Simulation summary

r2SCAN+rVV10 run on rubidium sodium phosphide Rb2NaP (P6_3/mmc) finished: vibrational entropy (50 K) = 32.4 J/(mol K), vibrational entropy (100 K) = 78.0 J/(mol K), vibrational entropy (200 K) = 139.2 J/(mol K), vibrational entropy (298 K) = 177.6 J/(mol K), vibrational entropy (600 K) = 246.4 J/(mol K), vibrational entropy (1000 K) = 296.8 J/(mol K)
r2SCAN+rVV10 run on ZnGaAlTe4 (I-4) finished: vibrational entropy (50 K) = 46.2 J/(mol K), vibrational entropy (100 K) = 114.1 J/(mol K), vibrational entropy (200 K) = 212.1 J/(mol K), vibrational entropy (298 K) = 276.5 J/(mol K), vibrational entropy (600 K) = 394.8 J/(mol K), vibrational entropy (1000 K) = 483.7 J/(mol K)
r2SCAN meta-GGA run on β-AlAgO2 finished: vibrational entropy (50 K) = 13.6 J/(mol K), vibrational entropy (100 K) = 33.6 J/(mol K), vibrational entropy (200 K) = 67.6 J/(mol K), vibrational entropy (298 K) = 94.4 J/(mol K), vibrational entropy (600 K) = 153.2 J/(mol K), vibrational entropy (1000 K) = 201.2 J/(mol K)
r2SCAN meta-GGA run on rubidium thallium indium oxide Rb3TlIn2O6 (C2/m) finished: vibrational entropy (50 K) = 35 J/(mol K), vibrational entropy (100 K) = 108 J/(mol K), vibrational entropy (200 K) = 238 J/(mol K), vibrational entropy (298 K) = 336 J/(mol K), vibrational entropy (600 K) = 530 J/(mol K), vibrational entropy (1000 K) = 679 J/(mol K)